4H-SiC in P63mc, Zn on C's site, site 2b at 1/3 2/3 0.44 | r²SCAN with HSE06 band edges (remark: further charges may be stable) | ZPL for capture of a valence-band hole (initial charge state 0): 1.73 eV | lattice relaxation energy for hole capture by the 0 charge state: 0.34 eV | average vibrational quantum for hole capture by a center of charge 0: 79 meV | Huang–Rhys factor (lower bound) for hole capture in the 0 charge state: 4.3 | classical barrier for nonradiative hole capture in charge state 0: 1.39 eV | emission peak energy for radiative hole capture in charge state 0: 1.39 eV
La4O24Te3Ti5 in P1, triclinic | r2SCAN meta-GGA | E_above_hull: 7 meV per atom | crystal binding energy relative to isolated atoms: 6.01 eV atom⁻¹ | density ρ: 5.39 g/cm^3 | E_form (SOC): -2.834 eV atom⁻¹
Ag2GeK2Se4 in Fddd, orthorhombic | r²SCAN+rVV10 | effective mass of holes in the c direction: 0.49 m_e | hole mass along the b-axis: 1.4 m_e | mh* along a: 2.7 m_e
YCu6Au6 in Immm | r2SCAN meta-GGA | average volume per atom: 15.6 Å³ per atom
CuLa2S4 in P21/c, monoclinic, (11-1) surface, terminated by S over Cu (out of CuS), S (out of CuS), S, La, S, La and S, from the bulk band edges | r2SCAN meta-GGA | surface ionization potential (IP): 4.97 eV
NbS3TeZr in P3m1, trigonal | vdW-DF2 | density of states N(E) averaged over approximately EF ± 0.2 eV: 0.679 states/eV per atom
As2SbSr3 in P-62m, hexagonal | r²SCAN+rVV10 | As 4p PDOS per atom integrated over occupied states: 4.4 | As 4p-band center vs. VBM (occupied states): -1.99 eV
HfN2Zn in I41/amd, tetragonal | r2SCAN meta-GGA (remark: has imaginary modes; without LO-TO splitting) | highest-frequency Γ mode without LO–TO splitting: 581 1/cm